First-principles data

Mg5AuGa4 [P4/mmm] was studied in DFT-r2SCAN (remark: metallic, and in good metals electrons carry most of the heat), where its B/G equals 4.48, its longitudinal sound velocity equals 3.78 km s⁻¹, its S-wave velocity V_S equals 1.57 km s⁻¹, its average sound velocity equals 1.77 km s⁻¹, its Debye temp. equals 200 K and its lower limit of lattice thermal conductivity equals 0.55 W/(m K). Within DFT-r2SCAN, Li3NpS4 [P2/c, No. 13] is found to have a B/G of 1.81, a longitudinal sound velocity of 4.09 km s⁻¹, a S-wave velocity V_S of 2.31 km s⁻¹, an average sound velocity of 2.57 km s⁻¹, a Debye temp. of 287 K and a lower limit of lattice thermal conductivity of 0.68 W/(m K). Within r2SCAN+U, Sr2LaV3O9 [C2/m, No. 12] is found to have a B/G of 1.72, a longitudinal sound velocity of 7.52 km s⁻¹, a S-wave velocity V_S of 4.31 km s⁻¹, an average sound velocity of 4.78 km s⁻¹, a Debye temp. of 628 K and a lower limit of lattice thermal conductivity of 1.7 W/(m K). Sr5Pb3F [I4/mcm, No. 140] was studied in DFT-r2SCAN (remark: metallic, and in good metals electrons carry most of the heat), where its B/G equals 1.47, its longitudinal sound velocity equals 3.20 km s⁻¹, its S-wave velocity V_S equals 1.91 km s⁻¹, its average sound velocity equals 2.12 km s⁻¹, its Debye temp. equals 195 K and its lower limit of lattice thermal conductivity equals 0.37 W/(m K). C12H7N3OS [Cc] was studied in r2SCAN+rVV10, where its B/G equals 2.06, its longitudinal sound velocity equals 3.78 km s⁻¹, its S-wave velocity V_S equals 2.05 km s⁻¹, its average sound velocity equals 2.29 km s⁻¹, its Debye temp. equals 307 K and its lower limit of lattice thermal conductivity equals 0.89 W/(m K). Within DFT-r2SCAN, Gd3AlCrS7 [P1, No. 1] is found to have a B/G of 1.91, a longitudinal sound velocity of 4.63 km s⁻¹, a S-wave velocity V_S of 2.57 km s⁻¹, an average sound velocity of 2.86 km s⁻¹, a Debye temp. of 309 K and a lower limit of lattice thermal conductivity of 0.71 W/(m K). Within DFT-r2SCAN, Sc6In2N [Fm-3m] (remark: metallic, and in good metals electrons carry most of the heat) is found to have a B/G of 1.91, a longitudinal sound velocity of 5.43 km s⁻¹, a S-wave velocity V_S of 3.02 km s⁻¹, an average sound velocity of 3.36 km s⁻¹, a Debye temp. of 367 K and a lower limit of lattice thermal conductivity of 0.86 W/(m K). Y2Rh12Si7 [P-3] was studied in DFT-r2SCAN (remark: metallic, and in good metals electrons carry most of the heat), where its B/G equals 2.20, its longitudinal sound velocity equals 6.20 km s⁻¹, its S-wave velocity V_S equals 3.30 km s⁻¹, its average sound velocity equals 3.69 km s⁻¹, its Debye temp. equals 448 K and its lower limit of lattice thermal conductivity equals 1.2 W/(m K). Within DFT-r2SCAN, LaIrSi2 [Cmcm, No. 63] (remark: metallic, and in good metals electrons carry most of the heat) is found to have a B/G of 2.32, a longitudinal sound velocity of 4.95 km s⁻¹, a S-wave velocity V_S of 2.59 km s⁻¹, an average sound velocity of 2.90 km s⁻¹, a Debye temp. of 321 K and a lower limit of lattice thermal conductivity of 0.78 W/(m K). Within DFT-r2SCAN, Zr4AgIn3 [I4/mmm, No. 139] (remark: metallic, and in good metals electrons carry most of the heat) is found to have a B/G of 2.61, a longitudinal sound velocity of 4.43 km s⁻¹, a S-wave velocity V_S of 2.23 km s⁻¹, an average sound velocity of 2.50 km s⁻¹, a Debye temp. of 269 K and a lower limit of lattice thermal conductivity of 0.64 W/(m K). Within r2SCAN+rVV10, Sr3ScBi3 [C2/m, No. 12] is found to have a B/G of 2.42, a longitudinal sound velocity of 2.90 km s⁻¹, a S-wave velocity V_S of 1.50 km s⁻¹, an average sound velocity of 1.68 km s⁻¹, a Debye temp. of 148 K and a lower limit of lattice thermal conductivity of 0.29 W/(m K). Within r2SCAN+rVV10, Fr2SnI6 [Fm-3m, No. 225] is found to have a B/G of 1.89, a longitudinal sound velocity of 2.06 km s⁻¹, a S-wave velocity V_S of 1.15 km s⁻¹, an average sound velocity of 1.28 km s⁻¹, a Debye temp. of 107 K and a lower limit of lattice thermal conductivity of 0.19 W/(m K).